First-principles data

Calculations on orthorhombic MnTiO4 in Cccm with r2SCAN+U yield a modulus of the titanium nuclear quadrupole coupling e²Qq/h of 26.9 MHz and a highest Ti NQR frequency of 5.51 MHz.
With r2SCAN+rVV10, we obtain for trigonal RbLiThCl6 in P-31c a modulus of the lithium nuclear quadrupole coupling e²Qq/h of 0.019 MHz, a highest Li NQR frequency of 0.009 MHz, a main component Vzz of the EFG tensor at Th of 3.63 ×10²¹ V/m², an asymmetry parameter η of the Th EFG tensor of 0.00, a modulus of the thorium nuclear quadrupole coupling e²Qq/h of 273 MHz and a highest Th NQR frequency of 82.0 MHz.